DFT results

| Formula | Space group | Functional | Result |
|---|---|---|---|
| MgMnTe2 | R3m | r²SCAN+rVV10 | unit-cell volume (hexagonal axes) 386.4 Å³; number of atoms in the cell 12 |
| orthorhombic Mg3TeSe2 | Imm2 | HSEsol | unit-cell volume (Z = 2) 336.8 Å³ |
| Mg3SSeTe | Cm | DFT-r2SCAN | unit-cell volume 326.6 Å³; number of atoms in the cell 12 |
| rhombohedral YInO3 | R32 | DFT (LDA) | unit-cell volume (hexagonal axes, 30 atoms) 394.2 Å³; volume per atom 13.14 Å³ |
| orthorhombic NbW3 | Immm | vdW-DF2 | unit-cell volume 139.7 Å³; number of formula units Z 2; volume per atom 17.47 Å³ |
| MgPd2Te | P4/mmm | DFT-r2SCAN | unit-cell volume (Z = 1) 70.48 Å³ |
| tetragonal Si2SnGe | P-4m2 | WC | unit-cell volume 96.41 Å³; number of formula units Z 1 |
| Sn2Zn3Se3Te2 | R-3m | DFT-r2SCAN | unit-cell volume (hexagonal axes, 30 atoms) 717.1 Å³ |
| orthorhombic La2SbS5 | Pbam | DFT-HSE06 | unit-cell volume 362.9 Å³; number of atoms in the cell 16 |
| tetragonal NaBiF2Br2 | P4mm | SevenNet-l3i5 (machine-learned potential) | unit-cell volume (6 atoms) 118.7 Å³ |
| tetragonal CdAu2SiS4 | P-4 | DFT-r2SCAN | unit-cell volume 236.1 Å³; number of atoms in the cell 8 |
| BaPb2SnTe4 | P2/m | optPBE-vdW | unit-cell volume (8 atoms) 300.5 Å³; volume per atom 37.56 Å³ |
| BaAgAuF6 | C2 | vdW-DF-C09 | unit-cell volume 297.1 Å³; number of atoms in the cell 18; volume per atom 16.50 Å³ |
| rhombohedral Ba2AuO2I | R-3m | MACE-MPA-0 (machine-learned potential) | unit-cell volume (hexagonal axes) 538.3 Å³; number of formula units Z 3 |
| trigonal CsHf2N3 | P-3m1 | PET-OMat-S (machine-learned potential) | unit-cell volume (6 atoms) 92.54 Å³ |
| Zn2Al | I4/mmm | DFT-HSE06 | unit-cell volume 98.03 Å³; number of formula units Z 2 |
| rhombohedral Sr2AsI | R-3m | DFT-PBEsol | unit-cell volume (hexagonal axes) 415.6 Å³; number of atoms in the cell 12 |
| monoclinic CaZnAs | C2/m | PET-OMAD-S (machine-learned potential) | unit-cell volume 265.5 Å³; number of formula units Z 4; volume per atom 22.12 Å³ |
| tetragonal YRu2Si2 | I4/mmm | DFT-r2SCAN | unit-cell volume (10 atoms) 165.5 Å³ |
| delafossite ScCuO2 | R-3m | DFT-PBEsol | unit-cell volume (hexagonal axes, Z = 3) 150.4 Å³ |
| trigonal NiIr2Ge6 | P-3m1 | DFT-r2SCAN | unit-cell volume (Z = 1) 149.7 Å³ |
| tetragonal BaRhGeSi2 | I4mm | DFT-r2SCAN | unit-cell volume (10 atoms) 200.1 Å³ |
| rhombohedral MgZn3O4 | R-3m | DFT (LDA) | unit-cell volume (hexagonal axes) 221.4 Å³; number of atoms in the cell 24; volume per atom 9.226 Å³ |
| tetragonal K3Fe2Cl7 | I4/mmm | DFT-PBE | unit-cell volume 621.3 Å³; number of atoms in the cell 24; volume per atom 25.89 Å³ |
| rhombohedral Cs3Bi2Cu3O6 | R-3m | r²SCAN+rVV10 | unit-cell volume (hexagonal axes) 940.0 Å³; number of atoms in the cell 42 |
| tetragonal SnGeS4 | I4_1/a | DFT (LDA) | unit-cell volume 539.4 Å³; number of formula units Z 4 |
| AgAlS2 | P3m1 | PBE+D3(BJ) | unit-cell volume 72.70 Å³; number of atoms in the cell 4 |
| orthorhombic Sr2IrAuAl4 | Amm2 | DFT-r2SCAN | unit-cell volume 362.6 Å³; number of atoms in the cell 16 |
| TiTaRu2Al4 | P4mm | PET-OMat-S (machine-learned potential) | unit-cell volume (Z = 1) 127.2 Å³ |
| orthorhombic ZrTiNb14 | Cmmm | DFT-r2SCAN | unit-cell volume 583.4 Å³; number of formula units Z 2 |
| hexagonal Ti2CSb | P6_3/mmc | mBEEF | unit-cell volume 116.9 Å³; number of atoms in the cell 8 |
| Sr2SSe | P4/mmm | DFT-r2SCAN | unit-cell volume 117.3 Å³; number of formula units Z 1; volume per atom 29.33 Å³ |